First-principles data

At the r2SCAN meta-GGA level, La2W3Si4 (space group P21/c) shows a states at Fermi level with spin-orbit coupling of 0.36 per eV per atom and a cohesive energy with spin-orbit coupling of 5.78 eV/atom.

According to r2SCAN meta-GGA, YCu2In3 (space group No. 191) has a volume of 20.4 Å³/atom.